At the PBEsol + SOC level, NiAs-type AuSn shows an Eliashberg coupling constant λ of 0.49, a partial λ of the lowest three phonon branches relative to λ_tot of 54 %, a superconducting Tc of 0.48 K, a superconducting critical temperature Tc (anisotropic calculation) of 0.55 K, a Tc (McMillan) of 0.56 K and an Allen-Dynes superconducting critical temperature of 0.57 K. In experiments on it, the superconducting temperature is 1.25 K (B8_1). According to r2SCAN, LaCu2GaSi (P4/nmm) has an Eliashberg coupling constant λ of 0.41, a partial λ of the lowest three phonon branches relative to λ_tot of 25 %, a superconducting Tc of 0.34 K, a superconducting critical temperature Tc (anisotropic calculation) of 0.38 K, a Tc (McMillan) of 0.39 K and an Allen-Dynes superconducting critical temperature of 0.40 K. According to r2SCAN, Y2Ga6Al (P-3m1) has an Eliashberg coupling constant λ of 0.43, a partial λ of the lowest three phonon branches relative to λ_tot of 26 %, a superconducting Tc of 0.38 K, a superconducting critical temperature Tc (anisotropic calculation) of 0.39 K, a Tc (McMillan) of 0.46 K and an Allen-Dynes superconducting critical temperature of 0.46 K. At the PBEsol level, Pd20Te7 (R-3) shows an Eliashberg coupling constant λ of 0.52, a partial λ of the lowest three phonon branches relative to λ_tot of 21 %, a superconducting Tc of 0.63 K, a superconducting critical temperature Tc (anisotropic calculation) of 0.67 K, a Tc (McMillan) of 0.76 K and an Allen-Dynes superconducting critical temperature of 0.78 K.